Computed values

| crystal | space group | system | theory | result |
|---|---|---|---|---|
| SrRh3Ge2 | Imma | - | DFT (r2SCAN) | field gradient Vzz (Sr) 5.76 ×10²¹ V/m²; field gradient's asymmetry (Sr) 0.12; quadrupole coupling size (Sr) 42.5 MHz; highest NQR line (Sr) 7.07 MHz; field gradient Vzz (Ge) -8.47 ×10²¹ V/m²; field gradient's asymmetry (Ge) 0.61 |
| CdAlInGeSbAs3 | P1 | - | DFT (PBEsol) | volume 26.6 Å³/atom |
| Co3Ga5 | P-4n2 | - | DFT (r2SCAN) | volume 13.3 Å³/atom |
| Ti4VIn3 | I4/mmm | - | MN15-L | density of states within about 0.2 eV of the Fermi level 0.539 states/eV per atom |
| YFe2Si2B | P4/mmm | - | DFT (r2SCAN) | states at the Fermi level per eV per atom of its element (Y 4d) 0.34; states at the Fermi level per eV per atom of its element (Fe 3d) 0.68; states at the Fermi level per eV per atom of its element (Si 3p) 0.10; states at the Fermi level per eV per atom of its element (B 2p) 0.13 |
| LaY(AsO4)2 | I-4 | - | DFT (r2SCAN) | electrons per atom (filled shells, As 4s) 0.5; band centre from the valence band top (filled shells, As 4s) -8.06 eV; electrons per atom (filled shells, As 4p) 1.2; band centre from the valence band top (filled shells, As 4p) -4.58 eV; electrons per atom (filled shells, O 2p) 4.9; band centre from the valence band top (filled shells, O 2p) -2.14 eV |
| V3Se2 | I4/mmm | on the lattice of V3S2 | rVV10 | calculated band gap 0.00 eV |
| Cd2Si2AsP3 | C2 | holes | r2SCAN+SOC | Seebeck coefficient at 900 K (doping 1e+18 per cm³) 709 μV/K; Seebeck coefficient at 900 K (doping 1e+19 per cm³) 512 μV/K; Seebeck coefficient at 900 K (doping 1e+20 per cm³) 324 μV/K; Seebeck coefficient at 900 K (doping 1e+21 per cm³) 159 μV/K |